Formula	Space group	System	Method	Result
Cr2Fe3Rh4	C2/m, no. 12	-	r2SCAN	Vzz(Cr) 1.70 ×10²¹ V/m²; Cr quadrupolar asymmetry parameter ηQ 0.84; magnitude of CQ(Cr) 6.17 MHz; highest Cr NQR frequency 3.42 MHz
Ag2HgSiS4	Pmn21, no. 31	n-type carriers	r²SCAN + spin-orbit coupling	maximum S²σ/τ at 300 K 1.8 ×10¹⁰ W/(m K² s); maximum S²σ/τ at 600 K 4.9 ×10¹⁰ W/(m K² s); maximum S²σ/τ at 900 K 9.3 ×10¹⁰ W/(m K² s)